First-principles data

Ag3F13 (space group P-1); DFT-PBE; total spin moment per formula unit: 0.00 μB
CsLi2PS4 (space group I-42m); DFT-r2SCAN; total spin moment per formula unit: 0.00 μB
Li2Tl3MoF9 (space group P-3m1); r2SCAN+U; total spin moment per formula unit: 2.00 μB
K2Ti3O7 (space group P2_1/m); r2SCAN+rVV10; total spin moment per formula unit: 0.00 μB
Ca2FeReO6 (space group P2_1/c); r2SCAN+U; total spin moment per formula unit: 3.0 μB
Ba2ScInO5 (space group Ima2); DFT-r2SCAN; total spin moment per formula unit: 0.00 μB
NdCuO2 (space group P6_3/mmc); DFT-r2SCAN (remark: 4f moments left out); total spin moment per formula unit: 0.00 μB
Ba2UMnS6 (space group Fm-3m); DFT-r2SCAN (remark: another spin order may be lower); total spin moment per formula unit: 5.0 μB